r²SCAN+rVV10 run on fcc Cu(100)/cubic FeS2(100) interface (remark: this method failed a lab check: work of separation) finished: work of separation W_sep = 1.76 J/m^2
r²SCAN+rVV10 run on La6AsP2Se3 [C2/m, no. 12] finished: second-order elastic constant C46 = -11.0 GPa
PBEsol run on ZnMgS2 [Pmn21, no. 31] (remark: without LO-TO splitting) finished: highest phonon wavenumber at q = 0 (without LO–TO splitting) = 372 cm^-1
r²SCAN+rVV10 shifted to the HSE06 gap run on TmLaNa2Te4 [P2/m, no. 10] (remark: 4f levels left out) finished: calculated absorption onset energy minus bandgap = 0.78 eV, direct absorption onset at α = 10 μm⁻¹ = 2.85 eV, direct-transition absorption coefficient α(589 nm) = 0.058 per μm, ideal solar cell efficiency for a 0.5 μm thick absorber with direct absorption only = 8.0 %
r2SCAN run on GaZn2Rh4Fe [P4/mmm, no. 123] finished: free-carrier plasma frequency = 4.97 eV, Fermi velocity v_F (rms) = 6.17 ×10⁵ m/s, product of resistivity and mean free path = 13.5 ×10⁻¹⁶ Ω m², lowest free-carrier plasma energy = 4.78 eV, ω_p,max = 5.06 eV, resistivity scaling figure of merit ρλ for the best axis = 13.2 ×10⁻¹⁶ Ω m²
PBEsol run on Mo2CaSrO8 [I-4, no. 82] finished: transverse wave speed c_T in a polycrystalline solid = 2.749 km/s, θ_D^el = 383.4 K
PBEsol run on Nb5Ta4Hf [P4/mmm, no. 123], (101) slab, 12.9-Å-thick slab finished: WF = 3.8 eV
r²SCAN+rVV10 run on trigonal BaMg2As2(10-11)/orthorhombic BeSiN2(100) interface finished: work of separation W_sep = 1.33 J/m^2, shortest interatomic distance across the interface = 1.98 Å, interface dipole Δ = -1.56 eV